Computed values

ZnC4N2H4I2 (P2_1/m)
functional: r2SCAN+rVV10
field gradient Vzz (Zn): 2.01 ×10²¹ V/m²
field gradient's asymmetry (Zn): 0.43
quadrupole coupling size (Zn): 5.93 MHz
highest NQR line (Zn): 1.72 MHz
field gradient Vzz (N): -6.96 ×10²¹ V/m²
field gradient's asymmetry (N): 0.37

CsNpF8 (P4/nmm)
functional: DFT (r2SCAN)
field gradient Vzz (Cs): 4.56 ×10²¹ V/m²
field gradient's asymmetry (Cs): 0.00
quadrupole coupling size (Cs): 0.378 MHz
highest NQR line (Cs): 0.081 MHz
field gradient Vzz (Np): 68.0 ×10²¹ V/m²
field gradient's asymmetry (Np): 0.00

MgP4O11 (P21/c)
functional: DFT (r2SCAN)
field gradient Vzz (Mg): 0.53 ×10²¹ V/m²
field gradient's asymmetry (Mg): 0.82
quadrupole coupling size (Mg): 2.53 MHz
highest NQR line (Mg): 0.688 MHz

Sr5AlI5 (C2/m)
functional: r2SCAN+rVV10
field gradient Vzz (Al): 0.99 ×10²¹ V/m²
field gradient's asymmetry (Al): 0.19
quadrupole coupling size (Al): 3.51 MHz
highest NQR line (Al): 1.05 MHz